formula  space group  case  functional  remark  result
orthorhombic PtGe₂(101)/cubic C(111) interface  -  -  r²SCAN+rVV10  -  closest atomic contact across the interface 2.00 Å
orthorhombic MoO₃(100)/orthorhombic SrH₂(100) interface  -  -  r²SCAN+rVV10  -  interfacial work of separation 1.60 J/m2; closest atomic contact across the interface 2.46 Å; potential step due to the interface dipole 3.50 eV
AlGaN₂(0001̄) with an YTe overlayer  -  -  r²SCAN with HSE06 band edges  this method failed its lab check  electron Schottky barrier 2.69 eV; hole Schottky barrier 1.49 eV
Ta4GaSi  P4/mcc  -  DFT-r2SCAN  -  V/N 16 Å³/atom
Y₃C₄  P4/mnc  -  DFT-r2SCAN  without LO-TO splitting  highest optical phonon frequency at Γ 1675 cm⁻¹
MoCr₆Nb  P4/mmm  -  vdW-DF3-opt1  -  calculated E_gap 0.0 eV
Rb2Cr3MoF12  C2/m  -  r²SCAN+U  -  absolute value of the nuclear quadrupole coupling constant of molybdenum 4.43 MHz; highest-frequency Mo NQR line 1.23 MHz
Zr₂ThGeO₈  Cm  -  DFT-r2SCAN  -  ε∞ 4.54; lowest Γ-point optical vibrational wavenumber 95 cm⁻¹; highest zone-centre vibrational frequency including the LO shift 789 cm⁻¹; mean wavenumber of the polar vibrational modes 136 cm⁻¹
Fe₆TbGe₆  Cmcm  -  DFT-r2SCAN  -  bulk modulus B 129 GPa
Sn₃Ni₂Ca₂  C2/m  -  DFT-r2SCAN  -  formation energy from the elements -0.4 eV per atom
RbK₃Te₂O₆  P3̄  -  DFT-HSE06  -  calculated E_gap 4.7 eV
Ni₆FeHf  P4/mmm  -  OFR2  -  near-Fermi-level density of states (DOS, window half-width ≈ 0.2 eV) 0.570 states/eV per atom; spin polarisation of the electronic states near the Fermi level -45.74 %; maximum local spin moment 3.089 μB
NbAsSe₃  Pnma  -  r²SCAN+rVV10  -  absolute value of the nuclear quadrupole coupling constant of arsenic 119 MHz; highest-frequency As NQR line 59.7 MHz
LaInO₃/SrSnO₃ heterojunction, pseudomorphic on LaInO₃(001)  -  -  a dielectric-dependent hybrid with spin–orbit coupling  this method failed a lab check: barrier for electrons  conduction band discontinuity ΔEc (positive if higher in the second layer) -1.49 eV
IrZrSi  P6̄2m  -  DFT-r2SCAN  -  (ρλ)_max (worst transport axis) 30.6 ×10⁻¹⁶ Ω m²
Ti₃Ba₄O₁₀  I4/mmm  holes in the valence band  HSE06 with spin–orbit coupling  -  (S²σ/τ)_max at room temperature 20 ×10¹⁰ W/(m K² s); (S²σ/τ)_max at T = 600 K 37 ×10¹⁰ W/(m K² s); (S²σ/τ)_max at T = 900 K 47 ×10¹⁰ W/(m K² s)
Er(ClO4)3  P63/m  -  DFT-r2SCAN  -  dNN(Cl–O) 1.40 Å; dNN(Er–O) 2.32 Å
IrSnSrO₆  P3̄1c  -  DFT-r2SCAN  -  one-dimensional rms displacement of Sr atoms at 0 K 0.042 Å; one-dimensional rms displacement of Sn atoms at 0 K 0.033 Å; one-dimensional rms displacement of Ir atoms at 0 K 0.028 Å; one-dimensional rms displacement of O atoms at 0 K 0.057 Å
SnGa₂Ti₃  Cmmm  -  DFT-r2SCAN  -  orbital-resolved DOS at EF for Ti 3d (eV⁻¹ per Ti atom) 0.81; orbital-resolved DOS at EF for Ga 4s (eV⁻¹ per Ga atom) 0.030; orbital-resolved DOS at EF for Ga 4p (eV⁻¹ per Ga atom) 0.11; orbital-resolved DOS at EF for Sn 5s (eV⁻¹ per Sn atom) 0.023; orbital-resolved DOS at EF for Sn 5p (eV⁻¹ per Sn atom) 0.096
C₁₅H₁₇NO₅S₂  P2₁  -  r²SCAN+rVV10  -  convex hull distance ΔE_hull 208 meV/atom; cohesive energy per atom 4.79 eV per atom; crystallographic density Dx 1.54 g cm⁻³
CdTlKSe₂  C2/m  -  r²SCAN+rVV10  -  calculated minimum vertical gap between the valence and conduction bands 1.82 eV; calculated Eg^SOC 1.44 eV
Al₃Pt₄MnY₂  P4̄m2  -  DFT-r2SCAN  -  formation energy from the elements -1.1 eV per atom
CuBa  R3̄m  -  r²SCAN+rVV10  -  electric field gradient (EFG) Vzz at barium nuclei -3.16 ×10²¹ V/m²; asymmetry parameter of the electric field gradient at Ba 0.00; absolute value of the nuclear quadrupole coupling constant of barium 18.0 MHz; highest-frequency Ba NQR line 9.00 MHz; electric field gradient (EFG) Vzz at copper nuclei 5.39 ×10²¹ V/m²; asymmetry parameter of the electric field gradient at Cu 0.00
I4/mmm La2BiO2(101) on P21/c ZrO2(110)  -  -  r²SCAN+rVV10 with HSE06 band edges  this method failed a lab check: a barrier's change between two metals on one substrate  electron Schottky barrier 0.78 eV; hole Schottky barrier 4.42 eV